r2SCAN run on orthorhombic BiMoO4 [Cmcm, #63] finished: total spin moment = 0.00 μB per formula unit
r2SCAN+rVV10 run on Rb2NaGaP2 [Ibam] finished: magnetic moment = 0.00 μB/formula unit
r2SCAN run on tetragonal Zr6ReOs2 [I4/mcm, #140] finished: magnetic moment = 0.00 μB/formula unit
r2SCAN run on tetragonal NiAlIO6 [P42nm, #102] finished: net magnetisation per formula unit = 0.00 μB
r2SCAN run on HfNbMoS6 [R3] (remark: not the ground state) finished: net moment per formula unit = 2.83 μB
HSE06 run on monoclinic CrBi3Se6S2 [C2/m, #12] (remark: another spin order may be lower) finished: magnetic moment per formula unit = 2.52 μB
r2SCAN run on Fe2TiSi [Cmcm] finished: total spin moment = 0.00 μB/formula unit
r2SCAN run on La2Pt3P [Fmmm] finished: net magnetic moment = 0.00 μB/formula unit
r2SCAN run on CsUO3 [Pm-3m] finished: total magnetic moment = 0.00 μB per formula unit
PBEsol run on cubic Rb2ReI6 [Fm-3m, #225] (remark: not the ground state) finished: total spin moment = 3.00 μB per formula unit
HSEsol run on Fe3Si [Fm-3m] finished: total spin moment = 8.01 μB/formula unit
r2SCAN+U run on Pu2Cl3F2 [C2/m] finished: total magnetic moment = 11.00 μB per formula unit
r2SCAN run on orthorhombic RbKCoO2 [P212121, #19] finished: total spin moment = 0.00 μB/formula unit
r2SCAN run on monoclinic Er2CoGe2 [C2/m, #12] (remark: 4f moments left out) finished: net magnetic moment = 0.00 μB per formula unit
r2SCAN+U run on Cs6MnO4 [P63mc] finished: magnetic moment = 0.00 μB per formula unit
r2SCAN+U run on double perovskite tricalcium tungstate finished: total magnetic moment = 0.00 μB per formula unit
r2SCAN+rVV10 run on Tl3Pb2USe6 [C2/m] finished: total magnetic moment = 0.00 μB per formula unit
r2SCAN run on orthorhombic K3Sm(BO3)2 [Pnma, #62] (remark: 4f moments left out) finished: total spin moment per formula unit = 0.00 μB
r2SCAN+rVV10 run on Bi4O7 [P-1] finished: net magnetic moment = 0.00 μB/formula unit
r2SCAN run on H30Si14C6O25 [R-3] finished: net moment per formula unit = 0.00 μB
r2SCAN+rVV10 run on Cs3AgI4 [I-43m] finished: magnetic moment = 0.00 μB/formula unit
r2SCAN run on Ca3Sc8ThO16 [P21] finished: magnetic moment = 0.00 μB per formula unit
PBEsol+SOC run on SrCoCuZn [R3m] (remark: another spin order may be lower) finished: magnetic moment per formula unit = 0.59 μB
r2SCAN+U run on rhombohedral Tl2FeTiO6 [R3, #146] finished: total magnetic moment per formula unit = 0.00 μB
PBEsol run on tetragonal CoIr [P4/mmm, #123] (remark: other calculations of this phase find no net moment) finished: magnetic moment = 0.90 μB per formula unit
r2SCAN run on tetragonal Zr5AlSn2 [I4/mcm, #140] finished: net moment = 0.45 μB/formula unit
r2SCAN run on monoclinic VPtS4 [P2/m, #10] (remark: another spin order may be lower) finished: magnetic moment = 1.16 μB/formula unit
r2SCAN run on rhombohedral Mg3FeCoO6 [R-3c, #167] (remark: another spin order may be lower) finished: magnetic moment = 4.99 μB/formula unit
r2SCANh run on monoclinic lutetium tantalate [P21, #4] finished: net magnetic moment = 0.00 μB per formula unit
PBE run on hexagonal epsilon-niobium mononitride finished: total magnetic moment = 0.00 μB per formula unit
r2SCAN run on U2TcN2 [I4/mmm] finished: net moment = 2.96 μB/formula unit
r2SCAN run on cubic LaMgFe4 [F-43m, #216] finished: net moment = 9.31 μB/formula unit